Simulation summary

1. Cu₆AlSn intermetallic (Pmm2, No. 25): r²SCAN unit cell volume (Z = 1) 104.4 Å³
2. SrHOI (P63mc): GGA-PBEsol unit cell volume (8 atoms) 175.0 Å³
3. NbP (I41md): r²SCAN unit cell volume 127.4 Å³, number of formula units Z 4
4. In₂SSe₂ (Imm2, No. 44): r2SCAN+D4 unit cell volume (Z = 2) 283.4 Å³, volume per atom 28.34 Å³
5. cesium rubidium lead iodide CsRbPb₂I₆ (Pmn2₁, No. 31): r²SCAN unit cell volume 908.0 Å³, number of formula units Z 2
6. gallium indium nitride GaIn₃N₄ (P-43m, No. 215): SevenNet-l3i5 (machine-learned potential) unit cell volume 119.5 Å³, number of formula units Z 1, volume per atom 14.93 Å³
7. HfAgCu₄ intermetallic (F-43m, No. 216): MACE-MPA-0 (machine-learned potential) unit cell volume (24 atoms) 339.2 Å³, volume per atom 14.13 Å³
8. SnGeTe2 (P4/mmm): GGA-PBE unit cell volume 119.7 Å³, number of atoms in the cell 4
9. CsZnAlTe3 (C2221): GGA-PBE unit cell volume 936.0 Å³, number of atoms in the cell 24, volume per atom 39.00 Å³
10. RbKGeTeSe₂ (C2/m, No. 12): r2SCAN+rVV10 unit cell volume (24 atoms) 839.5 Å³
11. rhombohedral LN (R3c, No. 161): PET-MAD-S 1.6+D3(BJ) (machine-learned potential) unit cell volume (hexagonal axes) 311.3 Å³, number of atoms in the cell 30, volume per atom 10.38 Å³
12. magnesium zinc oxide Mg₃ZnO₄ (Pmn2₁, No. 31): r²SCAN unit cell volume 188.8 Å³, number of formula units Z 2
13. C14H14N2O4Zn (P-1): r2SCAN+rVV10 unit cell volume (70 atoms) 656.6 Å³
14. Rh₄Si₃As (Pm, No. 6): r2SCAN+rVV10 unit cell volume (8 atoms) 113.1 Å³
15. Hf2ZrIrAu2Ga3 (Amm2): r²SCAN unit cell volume (18 atoms) 321.1 Å³
16. calcium iron oxide Ca₂Fe₇O₁₁ (C2/m, No. 12): r²SCAN unit cell volume (Z = 2) 418.4 Å³
17. PbBeSSe (Pmm2, No. 25): GGA-PBEsol unit cell volume 95.13 Å³, number of formula units Z 1, volume per atom 23.78 Å³
18. H₂P₂ZrO₆ (P-3m1, No. 164): LDA unit cell volume (11 atoms) 131.9 Å³
19. C₁₂H₁₆ZnN₂S₈ (C2/m, No. 12): PET-OMAD-S+D3(BJ) (machine-learned potential) unit cell volume (Z = 2) 952.4 Å³
20. In₂Ga₃AsSb₄ (Imm2, No. 44): r²SCAN unit cell volume 600.1 Å³, number of formula units Z 2
21. TiTaAl intermetallic (P6₃/mmc, No. 194): EAM (force field) unit cell volume (6 atoms) 109.3 Å³
22. GdGaO3 (C2/m): HISS unit cell volume (Z = 4) 254.2 Å³
23. silver technetium bromide Ag₂TcBr₆ (R-3, No. 148): r2SCAN+rVV10 unit cell volume (hexagonal axes, 27 atoms) 719.8 Å³
24. full-Heusler Fe₂TiSi: r²SCAN unit cell volume (16 atoms) 179.8 Å³
25. kesterite Cu₂ZnGeTe₄: PET-OMAD-S (machine-learned potential) unit cell volume 428.1 Å³, number of atoms in the cell 16
26. tantalum niobium sulfide TaNbS₅ (Pm, No. 6): GGA-PBE unit cell volume (Z = 1) 173.1 Å³
27. PdSeS (Cc, No. 9): r2SCAN+rVV10 unit cell volume (Z = 8) 507.4 Å³
28. molybdenum pentafluoride (MoF₅) (C2/m, No. 12): GGA-PBEsol (remark: it relaxed far from the starting structure) unit cell volume 914.4 Å³, number of atoms in the cell 48
29. Na₇CdPb intermetallic (F222, No. 22): r²SCAN unit cell volume 1228 Å³, number of formula units Z 4
30. rock-salt EuTe (Fm-3m): RPBE unit cell volume (8 atoms) 295.1 Å³
31. SnHg₃Se₂Te₂ (Fmm2, No. 42): LDA unit cell volume 812.7 Å³, number of atoms in the cell 32
32. BaIn2Po4 (I422): r2SCAN+rVV10 unit cell volume (Z = 2) 554.7 Å³